Within r²SCAN, TaIr (space group P4/mmm) is found to have a volume of the conventional unit cell of 31.66 Å³, a number of atoms in the cell of 2 and a volume per atom of 15.83 Å³. orthorhombic AgNCO (space group Cmcm, orthorhombic) was studied in r2SCAN+D3(BJ), where its volume of the conventional unit cell equals 231.2 Å³ and its number of atoms in the cell equals 16. orthorhombic Cu5Ga (space group Cmmm, orthorhombic) was studied in r²SCAN, where its volume of the conventional unit cell equals 143.0 Å³ and its number of formula units Z equals 2. orthorhombic Ti3MoSi8 (space group Amm2, orthorhombic) was studied in SevenNet-0 (machine-learned potential), where its volume of the conventional unit cell equals 340.3 Å³ and its number of formula units Z equals 2.